DFT results

According to DFT-r2SCAN, Pt3Th2Si in #2 has a volume of the conventional unit cell (12 atoms) of 250.0 Å³.
At the r²SCAN+rVV10 level, ScYSbTe in #160 shows a unit cell volume (hexagonal axes, 12 atoms) of 329.3 Å³.
According to DFT-PBEsol, CdMgSeTe in #9 has a unit-cell volume of 483.8 Å³, a number of formula units Z of 4 and a volume per atom of 30.24 Å³.
At the DFT-PBEsol level, WMn2 in Fd-3m shows a unit cell volume of 288.5 Å³, a number of atoms in the cell of 24 and a volume per atom of 12.02 Å³.